DFT results

MgCuAl (Imma)
functional: SevenNet-0 (machine-learned potential)
unit cell volume: 192.1 Å³
number of atoms in the cell: 12

molybdenum dioxide (MoO2) (Pbcn)
functional: r2SCAN+U
unit cell volume (Z = 4): 138.5 Å³
volume per atom: 11.54 Å³